Calculated properties

ZrTi2Bi (space group Cmcm)
functional: r2SCAN
remark: The state that began with all its spins parallel has moments of quite other sizes, and lies 26 meV per spin above this order in r2SCAN, which is far less than in the model. So its spins don't follow the model, and none of these values can be relied on
magnetic ordering temperature in the mean-field approximation: 438 K
Weiss constant θ: -411 K
maximum magnon velocity v_max: 64 km s⁻¹

Ge₂MgNa₄Se₆ (space group C2)
functional: r2SCAN
mean Bader atomic volume of sodium: 10.0 Å3
mean Bader atomic volume of magnesium: 6.5 Å3
mean Bader atomic volume of germanium: 16.3 Å3
mean Bader atomic volume of selenium: 39.4 Å3

NbPtTa (space group Fmm2)
functional: r2SCAN
spectral width of the indefinite-permittivity range: 0.00 eV
absorptive part ε_2 of the interband dielectric function averaged from 800 to 2500 nm: 38

AgGa₂MgSc₄ (space group R3̄m)
functional: r2SCAN
mean Bader atomic volume of scandium: 13.0 Å3
mean Bader atomic volume of magnesium: 9.7 Å3
mean Bader atomic volume of silver: 27.6 Å3
mean Bader atomic volume of gallium: 34.5 Å3

AgCu₄Nb (space group F4̄3m)
functional: optB88-vdW
density of states within about 0.2 eV of the Fermi energy: 0.546 states/eV per atom

Pb₂SSb₂Te₄ (space group R3m)
functional: rVV10
second-order elastic constant C33: 42.75 GPa
second-order elastic constant C44: 4.42 GPa
Poisson's ratio (Hill): 0.375
hole conductivity effective mass (directional harmonic mean): 0.294 m_e

Mn2CoAl (space group F-43m), +3% biaxial strain in the (110) plane, other dimensions held
functional: r2SCAN+rVV10
energy difference ΔE with respect to the unstrained lattice: 25.23 meV/atom
mean biaxial stress (tension positive): 9.772 GPa

BaSn4Te5 (space group Immm)
functional: r2SCAN+rVV10 shifted to the HSE06 gap
theoretical E_onset − E_g: 0.09 eV
photon energy hν at the 10 per micron onset of direct absorption: 1.30 eV
589 nm absorption coefficient due to k-conserving transitions: 88 per μm
theoretical maximum power conversion efficiency of a 0.5 μm thick solar cell from direct absorption: 23.6 %

LiMnO₄Ti (space group C2/c)
functional: r2SCAN+U
m_e* along b: 1.6 m_e
electron mass 20° off the [101] direction: 2.4 m_e
electron mass 4° off the [101̄] direction: 5.3 m_e

AuLaO₂S (space group P2₁)
functional: PBEsol
hole conductivity effective mass (directional harmonic mean): 1.222 m_e
highest zone-center phonon frequency of the computed cell: 572.4 cm⁻¹
mixing enthalpy with respect to P21/m LaAuO₃ and P21/m LaAuS₃: 194.9 meV/atom

InN₂Sc (space group I4₁/amd), at 10 GPa
functional: r2SCAN
remark: without LO-TO splitting
highest-frequency Γ mode without LO–TO splitting: 555 cm⁻¹

BCaN₃Sr₂ (space group P4/mmm)
functional: r2SCAN
Pugh's ductility index (B/G): 2.78
longitudinal wave velocity: 5.40 km s⁻¹
shear-wave speed c_s: 2.66 km s⁻¹
Debye-averaged speed of sound: 2.99 km s⁻¹
Debye temperature θ_D: 349 K
glass limit of κ_lat: 0.92 W/m·K